Computed values

1. Na6ICl5 (space group C2/m): HSE06 calculated minimum direct band gap 5.55 eV, calculated fundamental gap including spin–orbit effects 5.33 eV, calculated direct gap Eg,dir with spin-orbit coupling included 5.33 eV
2. AlSiTe3 (space group R-3): rev-vdW-DF2 calculated minimum direct band gap 1.23 eV
3. Cu2B2Se3S (space group C2): HSE06 calculated minimum direct band gap 2.36 eV, calculated fundamental gap including spin–orbit effects 2.35 eV
4. yttrium orthoaluminate (space group Pmc2_1): HSE06 calculated minimum direct band gap 6.10 eV, calculated fundamental gap including spin–orbit effects 6.08 eV